Crystal & Space group & System & Theory & Remark & Result \\
\hline
orthorhombic BaYCuTe$_3$ & Cmcm, orthorhombic & - & r²SCAN+rVV10 & without LO-TO splitting & highest optical phonon frequency at Γ 177 cm-1 \\
monoclinic LaRuZn$_2$ & C2/c, monoclinic & - & r²SCAN & - & EFG V$_{zz}$ (La) 24.4 ×10²¹ V/m²; asymmetry parameter of the electric field gradient at La 0.44; magnitude of the La quadrupole coupling constant 122 MHz; maximum lanthanum nuclear quadrupole resonance (NQR) frequency 25.6 MHz; EFG V$_{zz}$ (Ru) 18.5 ×10²¹ V/m²; asymmetry parameter of the electric field gradient at Ru 0.36 \\
orthorhombic ScFe$_6$In$_6$ & Immm, orthorhombic & - & r²SCAN & - & shortest Fe–Fe bond length 2.63 Å; first-neighbor distance r(Fe–In) 2.72 Å; first-neighbor distance r(Sc–In) 2.99 Å \\
Ti5Al2C3 & R-3m & +1% uniaxial strain along [11-20] & HISS & - & atomic volume 13 A^3/atom \\
orthorhombic Zn(AsF$_6$)F & Imma, orthorhombic & - & r²SCAN & - & electronic dielectric constant 1.99; ionic dielectric constant 3.82; index of refraction 1.41; double refraction 0.035; normal-incidence reflectivity from ε$_∞$ 0.029; electronic polarisability 7.51 Å³ per formula unit \\
Ni12As5 & I4/m & - & r²SCAN & - & imaginary part of the dielectric constant due to interband transitions at 0.5 eV 69; imaginary part of the dielectric constant due to interband transitions at 0.75 eV 55; imaginary part of the dielectric constant due to interband transitions at 1 eV 36; imaginary part of the dielectric constant due to interband transitions at 1.25 eV 29; imaginary part of the dielectric constant due to interband transitions at 1.5 eV 24; imaginary part of the dielectric constant due to interband transitions at 2 eV 16 \\
monoclinic ScAuSb$_2$ & Cm, monoclinic & - & r²SCAN & - & stiffness matrix element C$_{11}$ 135 GPa; stiffness matrix element C$_{12}$ 44.2 GPa; stiffness matrix element C$_{13}$ 65.2 GPa; stiffness matrix element C$_{22}$ 115 GPa; stiffness matrix element C$_{23}$ 74.3 GPa; stiffness matrix element C$_{33}$ 128 GPa \\
tetragonal Pd$_5$GaP & P4/mmm, tetragonal & $\mathrm{Zn_{Ga}}$, 1/4 substitution & r²SCAN & - & a-axis lattice constant 3.894 Å; c lattice constant 6.803 Å; ⟨d⟩ from the doped site to its 12 NNs 2.776 Å; relative change in mean atomic volume -0.100 % \\
monoclinic Cd$_3$AsCl$_3$ & Pm, monoclinic & - & HSE06 & - & enthalpy of formation -0.9 eV/atom \\
hexagonal HgZnSSe & P6$_3$mc, hexagonal & - & GLLB-SC & - & hole effective mass m$_h$* harmonically averaged over directions 0.194 m_e \\
NaAcTe2 & R-3m & - & TM & - & atomic volume 36 A^3/atom \\
tetragonal Ni$_2$PdCu & P4/mmm, tetragonal & - & r²SCAN & - & shear modulus of elasticity 74.8 GPa; Young's modulus of elasticity 198 GPa; Poisson's coefficient ν 0.32; D$_{calc}$ 9.99 g cm⁻³; modulus of hydrostatic compression 188 GPa; universal anisotropic index 1.1 \\
cubic EuNi$_2$ & Fd$\bar{3}$m, cubic & Mössbauer signal from 151Eu nuclei & r²SCAN & - & chemical isomer shift of europium with respect to EuF$_3$ -2.5 mm/s; europium nuclear quadrupole coupling e²Qq 0.00 mm/s \\
hexagonal CsGeP & P6$_3$mc, hexagonal & - & r²SCAN+rVV10 & - & energy above the ground-state hull 109 meV/atom; cohesive energy per atom 3.13 eV/atom; D$_{calc}$ 4.62 g cm⁻³ \\
trigonal Sn$_3$Sb$_2$Se$_6$ & P$\bar{3}$, trigonal & - & r²SCAN+rVV10 & - & Se 4p orbital occupancy per atom 4.5; E$_F$-referenced center of mass of the occupied Se 4p partial DOS -3.79 eV \\
C10H13Cl3CoN4 & Cc & - & r²SCAN+rVV10 & - & energy above the ground-state hull 168 meV/atom; cohesive energy per atom 4.63 eV/atom; D$_{calc}$ 1.75 g cm⁻³ \\